Calculated properties

With DFT (r2SCAN), we obtain for Y2CoZn2 (space group C2/m) an energy above the convex hull of 74 meV per atom, a cohesive energy per atom of 3.44 eV/atom, a DOS(EF) of 0.63 per eV per atom, a bare electronic specific heat coefficient γ of 7.40 mJ/(mol K²) and a volumetric mass density of 6.01 g/cm^3. With r2SCAN+rVV10, we obtain for amorphous Si91C9 at 2.411 g/cm³ (remark: a learned potential made the glass) a vibrational entropy S_vib at 300 K of 2.31 k_B per atom and a vibrational zero-point energy of 64.9 meV per atom. With r2SCAN+rVV10, we obtain for Ba5Sb2P (space group C2/c) an energy above the convex hull of 59 meV per atom, a cohesive energy per atom of 3.73 eV/atom, a DOS(EF) of 0.04 per eV per atom, a bare electronic specific heat coefficient γ of 0.72 mJ/(mol K²), a volumetric mass density of 4.70 g/cm^3 and a SOC-corrected formation energy of -1.200 eV/atom. With r2SCAN+U, we obtain for BaCeTi2O5 (space group No. 123) an energy above the convex hull of 31 meV per atom, a DOS(EF) of 0.28 per eV per atom, a bare electronic specific heat coefficient γ of 5.85 mJ/(mol K²) and a volumetric mass density of 6.22 g/cm^3. Calculations on Ba3Zr2O7 (space group I4/mmm) with DFT (r2SCAN) yield an isochoric heat capacity CV at T = 50 K of 66 J/(mol K), an isochoric heat capacity CV at T = 100 K of 140 J/(mol K), an isochoric heat capacity CV at T = 200 K of 220 J/(mol K), an isochoric heat capacity CV at T = 298 K of 254 J/(mol K), an isochoric heat capacity CV at T = 600 K of 286 J/(mol K) and an isochoric heat capacity CV at T = 1000 K of 294 J/(mol K). Calculations on Ta3Sb4 (space group No. 12) with PET-MAD, harmonic, at constant volume, on a structure that the potential relaxed and DFT didn't yield a harmonic vibrational heat capacity at T = 298 K using a machine-learning force field (MLFF) of 168.0 J/(mol K). With DFT (r2SCAN), we obtain for Ba2CuZn6Ga (space group R-3m) an energy above the convex hull of 48 meV per atom, a cohesive energy per atom of 2.20 eV/atom, a DOS(EF) of 0.46 per eV per atom, a bare electronic specific heat coefficient γ of 10.8 mJ/(mol K²) and a volumetric mass density of 6.17 g/cm^3. Calculations on Ca12Zn6Al (space group No. 204) with DFT (r2SCAN) yield an energy above the convex hull of 24 meV per atom, a cohesive energy per atom of 2.14 eV/atom, a DOS(EF) of 0.47 per eV per atom, a bare electronic specific heat coefficient γ of 20.9 mJ/(mol K²) and a volumetric mass density of 2.63 g/cm^3.